{"compound": "Rb₂AgBrCl₃", "space_group": "Amm2", "method": "r2SCAN+rVV10", "conduction-band effective mass [m0]": 7.80}
{"compound": "rutile SnO₂", "space_group": "P4₂/mnm", "system": "-3% biaxial strain in the (100) plane", "method": "AM05", "conduction-band effective mass [m0]": 0.22, "experiment": "unstrained SnO2 (P42/mnm): electron mass 0.3 m_e (density-of-states)"}
{"compound": "In₃Al₂P₅ (indium aluminum phosphide)", "space_group": "R3m", "system": "-2% biaxial strain in the (11-20) plane", "method": "optPBE-vdW", "conduction-band effective mass [m0]": 0.41}
{"compound": "thortveitite-type Zn₂V₂O₇", "method": "r2SCAN", "conduction-band effective mass [m0]": 2.10}
{"compound": "CdH₂Cl₂", "space_group": "C2/m", "method": "r2SCAN+rVV10", "conduction-band effective mass [m0]": 0.62}
{"compound": "CuHSe", "space_group": "Ama2", "method": "r2SCAN", "conduction-band effective mass [m0]": 0.24}
{"compound": "LiAgTe (lithium silver telluride)", "space_group": "F4̄3m", "method": "r2SCAN", "conduction-band effective mass [m0]": 0.10}
{"compound": "Ba₃InBi₃ intermetallic", "space_group": "P6₃/m", "method": "r2SCAN+rVV10", "conduction-band effective mass [m0]": 0.38}
{"compound": "Ca2HgZnSe4", "space_group": "R3m", "method": "r2SCAN", "conduction-band effective mass [m0]": 0.15}
{"compound": "CsRbMoSeS₂", "space_group": "C2/m", "method": "r2SCAN+rVV10", "conduction-band effective mass [m0]": 3.60}
{"compound": "C₁₁H₁₇ClPd", "space_group": "P1̄", "method": "r2SCAN+rVV10", "conduction-band effective mass [m0]": 7.40}
{"compound": "MgP₂O₆", "space_group": "P3̄1m", "method": "r2SCAN", "conduction-band effective mass [m0]": 0.46}
{"compound": "RbCsNa₂SeS", "space_group": "Imm2", "method": "EV93", "conduction-band effective mass [m0]": 0.31}
{"compound": "NaTi₂N₃ (sodium titanium nitride)", "space_group": "Cmcm", "method": "r2SCAN", "conduction-band effective mass [m0]": 0.20}
{"compound": "Fr₂MoOCl₅", "space_group": "I4mm", "method": "HLE17", "remark": "doubtful", "conduction-band effective mass [m0]": 7.12}
{"compound": "TaTe₄I", "space_group": "P1̄", "method": "r2SCAN+rVV10", "conduction-band effective mass [m0]": 0.86}
{"compound": "RaTe₂ (radium telluride)", "space_group": "C2/c", "method": "r2SCAN+rVV10", "conduction-band effective mass [m0]": 0.17}
{"compound": "KAu₂As (potassium gold arsenide)", "space_group": "Cmcm", "method": "HLE16", "conduction-band effective mass [m0]": 0.20}
{"compound": "LiMgBrCl₂", "space_group": "P2₁/m", "method": "r2SCAN+rVV10", "conduction-band effective mass [m0]": 0.39}
{"compound": "Rb₇Fe₂O₈ (rubidium iron oxide)", "space_group": "P2₁/c", "method": "r2SCAN+U", "conduction-band effective mass [m0]": 22.00}
{"compound": "PbCd(SeO₄)₂", "space_group": "R3̄", "method": "r2SCAN", "conduction-band effective mass [m0]": 0.64}
{"compound": "Cs₂ZnSnTeSe₃", "space_group": "Cm", "method": "HSE06", "conduction-band effective mass [m0]": 0.56}
{"compound": "MgZnGeO₄", "space_group": "Cm", "method": "PBEsol", "conduction-band effective mass [m0]": 0.29}
{"compound": "SrPb2Te2Se", "space_group": "Immm", "method": "GLLB-SC", "conduction-band effective mass [m0]": 0.23}